## cubic NaCdF3 (#221)
r2SCAN+rVV10 results
volume of the unit cell (Z = 1): 82.60 Å³

## orthorhombic LaTe2 (lanthanum ditelluride) (#62)
GGA-PBE results
volume of the conventional unit cell: 389.5 Å³
number of atoms in the cell: 12

## triclinic Sc2TaS5 (#2)
r2SCAN+rVV10 results
cell volume V: 335.7 Å³
number of formula units Z: 2
volume per atom: 20.98 Å³

## tetragonal SrCu2O2 (#141)
revPBE+D3 results
unit cell volume: 287.8 Å³
number of formula units Z: 4
volume per atom: 14.39 Å³

## tetragonal BeO (beryllia) (#136)
r2SCAN meta-GGA results
cell volume V: 57.10 Å³
number of atoms in the cell: 8

## tetragonal LaCuAsF (#129)
r2SCAN meta-GGA results
volume of the unit cell: 139.4 Å³
number of atoms in the cell: 8
volume per atom: 17.43 Å³

## rhombohedral In2GaAlSb4 (#160)
MACE-MPA-0 (machine-learned potential) results
cell volume V (hexagonal axes): 789.8 Å³
number of formula units Z: 3

## orthorhombic InGa2As3 (#25)
GGA-PBEsol results
unit cell volume (Z = 2): 293.3 Å³
volume per atom: 24.44 Å³

## tetragonal Hf3Pd (#123)
DFT-LDA results
cell volume: 75.02 Å³
number of atoms in the cell: 4

## monoclinic C2HgN2S2 (#14)
rVV10 results
cell volume V (Z = 2): 271.5 Å³

## orthorhombic Mg5Zr3Ta (#44)
HSEsol results
unit-cell volume: 390.7 Å³
number of atoms in the cell: 18

## hexagonal AgAl (#187)
r2SCAN meta-GGA results
cell volume (Z = 1): 32.79 Å³
volume per atom: 16.39 Å³

## CuAu-ordered GaAlN2 (P-4m2)
GGA-PBEsol results
unit cell volume (4 atoms): 43.66 Å³

## CsHHfF6 (P1)
GGA-PBEsol results
remark: doubtful
cell volume (Z = 1): 172.2 Å³
volume per atom: 19.13 Å³

## monoclinic SbNbO4 (#14)
GGA-PBEsol results
unit-cell volume: 325.8 Å³
number of atoms in the cell: 24

## tetragonal Y4ScZn (#123)
r2SCAN meta-GGA results
volume of the unit cell: 170.9 Å³
number of formula units Z: 1

## hexagonal Pd2SeTe (#187)
PET-MAD-S 1.6 (machine-learned potential) results
volume of the conventional unit cell: 81.13 Å³
number of formula units Z: 1

## WMo3 (Cmmm)
r2SCAN meta-GGA results
unit cell volume (8 atoms): 125.8 Å³

## CaCd2As2 (P-3m1)
PET-OMAD-S (machine-learned potential) results
volume of the unit cell (5 atoms): 117.3 Å³

## monoclinic Sn2GeTe3 (#12)
r2SCAN meta-GGA results
cell volume V: 363.9 Å³
number of formula units Z: 2
volume per atom: 30.33 Å³

## triclinic Au5AsS4 (#2)
GGA-PBEsol results
volume of the unit cell: 194.6 Å³
number of formula units Z: 1

## rocksalt cadmium sulphide
r2SCAN meta-GGA results
volume of the unit cell (8 atoms): 162.2 Å³

## orthorhombic HfZr2TiO8 (#38)
r2SCAN meta-GGA results
volume of the conventional unit cell (24 atoms): 261.2 Å³

## tetragonal BaPbZr2O6 (#123)
WC results
conventional cell volume: 144.9 Å³
number of formula units Z: 1

## tetragonal NbSiAs (#129)
GGA-PBE results
cell volume V: 97.95 Å³
number of formula units Z: 2

## tetragonal SrLaCuO4 (#107)
DFT-LDA results
cell volume (14 atoms): 174.3 Å³

## monoclinic BaSrAu2Sn (#5)
SevenNet-l3i5 (machine-learned potential) results
cell volume: 303.8 Å³
number of atoms in the cell: 10

## rhombohedral LaHfN2 (#166)
PET-OMAD-S (machine-learned potential) results
conventional cell volume (hexagonal axes): 169.2 Å³
number of atoms in the cell: 12

## FeInIrS5 (C2/m)
r2SCAN+rVV10 results
unit cell volume (Z = 4): 627.2 Å³
volume per atom: 19.60 Å³

## hexagonal close-packed technetium
GGA-PBEsol results
conventional cell volume (2 atoms): 27.93 Å³

## monoclinic ScGaAl2N4 (#8)
GGA-PBEsol results
conventional cell volume (16 atoms): 187.6 Å³

## tetragonal NiAg3 (#123)
GGA-PBEsol results
cell volume (4 atoms): 60.00 Å³